{"formula": "Ag2 La2 Sn1", "sg": "P4/mbm, No. 127", "xc": "r²SCAN", "ε″ (interband, 0.5 eV)": 55, "ε″ (interband, 0.75 eV)": 38, "ε″ (interband, 1 eV)": 39, "ε″ (interband, 1.25 eV)": 25, "ε″ (interband, 1.5 eV)": 20, "ε″ (interband, 2 eV)": 18}
{"formula": "Ag1 Ge4 Ir3 La2", "sg": "P-4m2, No. 115", "xc": "r²SCAN", "ε″ (interband, 0.5 eV)": 67, "ε″ (interband, 0.75 eV)": 65, "ε″ (interband, 1 eV)": 40, "ε″ (interband, 1.25 eV)": 30, "ε″ (interband, 1.5 eV)": 19, "ε″ (interband, 2 eV)": 11}
{"formula": "Ca8 In2 Ir1", "sg": "C2/m, No. 12", "xc": "r²SCAN", "ε″ (interband, 0.5 eV)": 37, "ε″ (interband, 0.75 eV)": 30, "ε″ (interband, 1 eV)": 26, "ε″ (interband, 1.25 eV)": 21, "ε″ (interband, 1.5 eV)": 21, "ε″ (interband, 2 eV)": 14}
{"formula": "Cu1 Pd4 Ti1", "sg": "C2/m, No. 12", "xc": "r²SCAN", "ε″ (interband, 0.5 eV)": 44, "ε″ (interband, 0.75 eV)": 41, "ε″ (interband, 1 eV)": 33, "ε″ (interband, 1.25 eV)": 31, "ε″ (interband, 1.5 eV)": 33, "ε″ (interband, 2 eV)": 33}
{"formula": "Ag1 Cu2 Mn1 S4", "sg": "I-42m, No. 121", "xc": "r²SCAN", "ε″ (interband, 0.5 eV)": 48, "ε″ (interband, 0.75 eV)": 21, "ε″ (interband, 1 eV)": 9.9, "ε″ (interband, 1.25 eV)": 5.3, "ε″ (interband, 1.5 eV)": 2.8, "ε″ (interband, 2 eV)": 2.0}
{"formula": "La2 Ni1 Rh2 Si3", "sg": "Amm2, No. 38", "xc": "r²SCAN", "ε″ (interband, 0.5 eV)": 66, "ε″ (interband, 0.75 eV)": 36, "ε″ (interband, 1 eV)": 31, "ε″ (interband, 1.25 eV)": 26, "ε″ (interband, 1.5 eV)": 19, "ε″ (interband, 2 eV)": 15}
{"formula": "Ga4 Ir2 Rh1 Sr1", "sg": "R-3m, No. 166", "xc": "r²SCAN", "ε″ (interband, 3 eV)": 12, "ε″ (interband, 5 eV)": 5.1}
{"formula": "Pd6 Sc1 Y5", "sg": "Immm, No. 71", "xc": "r²SCAN", "ε″ (interband, 3 eV)": 4.7, "ε″ (interband, 5 eV)": 9.7}
{"formula": "V6SnSi", "sg": "Pm-3", "xc": "r²SCAN", "ε″ (interband, 0.5 eV)": 74, "ε″ (interband, 0.75 eV)": 55, "ε″ (interband, 1 eV)": 51, "ε″ (interband, 1.25 eV)": 39, "ε″ (interband, 1.5 eV)": 29, "ε″ (interband, 2 eV)": 27}
{"formula": "In4 Rh2 Ru1", "sg": "I4/mmm, No. 139", "xc": "r²SCAN", "ε″ (interband, 3 eV)": 7.3, "ε″ (interband, 5 eV)": 8.2}
{"formula": "Ge4 Ir3 Ru1 Y2", "sg": "P-4m2, No. 115", "xc": "r²SCAN", "ε″ (interband, 0.5 eV)": 64, "ε″ (interband, 0.75 eV)": 34, "ε″ (interband, 1 eV)": 32, "ε″ (interband, 1.25 eV)": 27, "ε″ (interband, 1.5 eV)": 17, "ε″ (interband, 2 eV)": 16}
{"formula": "P1 Pd1 Se2 Y4", "sg": "P2/m, No. 10", "xc": "r²SCAN", "ε″ (interband, 3 eV)": 7.1, "ε″ (interband, 5 eV)": 8.1}
{"formula": "Au4 Ba1 Pt2", "sg": "I4/mmm, No. 139", "xc": "r²SCAN", "ε″ (interband, 3 eV)": 11, "ε″ (interband, 5 eV)": 6.1}
{"formula": "In6 Ir4 Sr1", "sg": "I-42m, No. 121", "xc": "r²SCAN", "ε″ (interband, 0.5 eV)": 70, "ε″ (interband, 0.75 eV)": 44, "ε″ (interband, 1 eV)": 24, "ε″ (interband, 1.25 eV)": 23, "ε″ (interband, 1.5 eV)": 18, "ε″ (interband, 2 eV)": 12}
{"formula": "Cu1 Mg3 Si2", "sg": "Pnma, No. 62", "xc": "r²SCAN", "ε″ (interband, 0.5 eV)": 61, "ε″ (interband, 0.75 eV)": 41, "ε″ (interband, 1 eV)": 31, "ε″ (interband, 1.25 eV)": 24, "ε″ (interband, 1.5 eV)": 24, "ε″ (interband, 2 eV)": 22}
{"formula": "Al1 Ge8 Y4", "sg": "Pmm2, No. 25", "xc": "r²SCAN", "ε″ (interband, 0.5 eV)": 124, "ε″ (interband, 0.75 eV)": 71, "ε″ (interband, 1 eV)": 42, "ε″ (interband, 1.25 eV)": 34, "ε″ (interband, 1.5 eV)": 28, "ε″ (interband, 2 eV)": 21}
{"formula": "MgHf", "sg": "Pmmn", "xc": "r²SCAN", "ε″ (interband, 0.5 eV)": 61, "ε″ (interband, 0.75 eV)": 58, "ε″ (interband, 1 eV)": 49, "ε″ (interband, 1.25 eV)": 38, "ε″ (interband, 1.5 eV)": 34, "ε″ (interband, 2 eV)": 23}
{"formula": "Mn1 Nb1 Ti1", "sg": "Imma, No. 74", "xc": "r²SCAN", "ε″ (interband, 3 eV)": 21, "ε″ (interband, 5 eV)": 10}
{"formula": "Cu1 Na1 S1 Te2 Zr1", "sg": "C2/m, No. 12", "xc": "r²SCAN", "ε″ (interband, 3 eV)": 5.1, "ε″ (interband, 5 eV)": 8.2}
{"formula": "Ir1 Sc1 Y1", "sg": "P-62m, No. 189", "xc": "r²SCAN", "ε″ (interband, 0.5 eV)": 39, "ε″ (interband, 0.75 eV)": 17, "ε″ (interband, 1 eV)": 23, "ε″ (interband, 1.25 eV)": 21, "ε″ (interband, 1.5 eV)": 21, "ε″ (interband, 2 eV)": 18}
{"formula": "Ba2 Mg1 Pt2", "sg": "Ibam, No. 72", "xc": "r²SCAN", "ε″ (interband, 3 eV)": 9.7, "ε″ (interband, 5 eV)": 5.0}
{"formula": "Fe5 Ti4 Zn1", "sg": "P4/mmm, No. 123", "xc": "r²SCAN", "ε″ (interband, 0.5 eV)": 76, "ε″ (interband, 0.75 eV)": 48, "ε″ (interband, 1 eV)": 32, "ε″ (interband, 1.25 eV)": 22, "ε″ (interband, 1.5 eV)": 18, "ε″ (interband, 2 eV)": 17}
{"formula": "Ag9 Ca2 La1", "sg": "R-3m, No. 166", "xc": "r²SCAN", "ε″ (interband, 0.5 eV)": 124, "ε″ (interband, 0.75 eV)": 73, "ε″ (interband, 1 eV)": 36, "ε″ (interband, 1.25 eV)": 19, "ε″ (interband, 1.5 eV)": 13, "ε″ (interband, 2 eV)": 7.6}
{"formula": "LaScZnGa", "sg": "F-43m", "xc": "r²SCAN", "ε″ (interband, 0.5 eV)": 30, "ε″ (interband, 0.75 eV)": 25, "ε″ (interband, 1 eV)": 25, "ε″ (interband, 1.25 eV)": 31, "ε″ (interband, 1.5 eV)": 29, "ε″ (interband, 2 eV)": 23}